Simulation summary

formula	symmetry	system	functional	remark	conduction-band effective mass [m_0]
C2As2F12N2Te4	P21/c	-	HSE06+D3(BJ)	doubtful	2.97
Sr2Mg2As3	C2/m	-	r2SCAN+rVV10	-	0.57
AgSeO3	#2	-	r2SCAN+rVV10	-	2.90
Ca4Na3RbCl12	#204	-	r2SCAN+rVV10	-	0.44
Rb2CuTaS4	Fddd	-	r2SCAN+rVV10	-	2.70
CdPtH6	R-3	-	WC	-	0.35
zirconium molybdate	#164	uniaxially strained by +2% along [1-100], zero transverse strain	vdW-DF-C09	-	0.79
Y2OTe2	#72	-	r2SCAN+rVV10	-	0.38
In4GaP4As	Imm2	-	SOGGA	-	0.05
Ra2NaO6Cl	#225	-	LDA	-	0.41
C12H10Cl2N4Zn	#15	-	r2SCAN+rVV10	-	5.60
InGdBa3S6	#167	-	r2SCAN+rVV10	-	0.90
Al3Ru	#136	-	r2SCAN	-	0.78
C8H4F6N4Zn	P64	-	r2SCAN+rVV10	-	13.00
Ga4PAsBiSb	#6	-	mBJ	doubtful: the gap is so narrow that the bands may be inverted	0.03
Zn3YP3	#194	-	r2SCAN	-	0.53